Simulation summary

| formula | symmetry | method | result |
|---|---|---|---|
| SrZn2 | No. 191 | r2SCAN meta-GGA | mean Bader basin volume (Sr) 20.7 Å³; mean Bader basin volume (Zn) 27.1 Å³ |
| CsRbSe4W | No. 11 | r2SCAN+rVV10 | mean Bader basin volume (Cs) 38.4 Å³; mean Bader basin volume (Rb) 27.8 Å³; mean Bader basin volume (W) 17.2 Å³; mean Bader basin volume (Se) 39.8 Å³ |
| Y2Zn6Zr | No. 191 | r2SCAN meta-GGA | mean Bader basin volume (Y) 15.9 Å³; mean Bader basin volume (Zr) 17.0 Å³; mean Bader basin volume (Zn) 20.1 Å³ |
| Cu3Ho3Sb4 | No. 220 | r2SCAN meta-GGA | mean Bader basin volume (Ho) 16.7 Å³; mean Bader basin volume (Cu) 15.8 Å³; mean Bader basin volume (Sb) 29.4 Å³ |
| VOF2 | Cc | r2SCAN+U | mean Bader basin volume (V) 7.1 Å³; mean Bader basin volume (O) 14.8 Å³; mean Bader basin volume (F) 13.7 Å³ |
| Sc5Au3 | P63/mcm | r2SCAN meta-GGA | mean Bader basin volume (Sc) 13.3 Å³; mean Bader basin volume (Au) 32.8 Å³ |
| B6Co19Nd5 | No. 191 | r2SCAN meta-GGA | mean Bader basin volume (Nd) 17.1 Å³; mean Bader basin volume (Co) 12.5 Å³; mean Bader basin volume (B) 8.5 Å³ |
| F5Mn6O7 | No. 5 | r2SCAN+U | mean Bader basin volume (Mn) 7.8 Å³; mean Bader basin volume (O) 12.4 Å³; mean Bader basin volume (F) 11.9 Å³ |
| K3Pu2Se6Zr | No. 12 | r2SCAN+rVV10 | mean Bader basin volume (K) 21.2 Å³; mean Bader basin volume (Pu) 22.1 Å³; mean Bader basin volume (Zr) 14.6 Å³; mean Bader basin volume (Se) 36.7 Å³ |
| KNiPaTe3 | No. 11 | r2SCAN+rVV10 | mean Bader basin volume (K) 22.1 Å³; mean Bader basin volume (Ni) 15.5 Å³; mean Bader basin volume (Pa) 21.8 Å³; mean Bader basin volume (Te) 41.7 Å³ |
| Rb3Am(PO4)2 | P-3m1 | r2SCAN meta-GGA | mean Bader basin volume (Rb) 25.5 Å³; mean Bader basin volume (Am) 17.9 Å³; mean Bader basin volume (P) 2.8 Å³; mean Bader basin volume (O) 17.0 Å³ |
| Mg2Pd3Si | No. 166 | r2SCAN meta-GGA | mean Bader basin volume (Mg) 6.3 Å³; mean Bader basin volume (Pd) 22.8 Å³; mean Bader basin volume (Si) 14.7 Å³ |
| PdPt2Rh8 | No. 12 | r2SCAN meta-GGA | mean Bader basin volume (Rh) 13.7 Å³; mean Bader basin volume (Pd) 14.0 Å³; mean Bader basin volume (Pt) 15.6 Å³ |
| C2SbY3 | No. 194 | r2SCAN meta-GGA | mean Bader basin volume (Y) 15.0 Å³; mean Bader basin volume (C) 20.2 Å³; mean Bader basin volume (Sb) 36.9 Å³ |
| Ga5U3 | No. 63 | r2SCAN meta-GGA | mean Bader basin volume (U) 23.3 Å³; mean Bader basin volume (Ga) 20.3 Å³ |
| Y4Nb2Sn3C3 | C2/c | r2SCAN meta-GGA | mean Bader basin volume (Y) 15.2 Å³; mean Bader basin volume (Nb) 15.6 Å³; mean Bader basin volume (Sn) 31.4 Å³; mean Bader basin volume (C) 16.4 Å³ |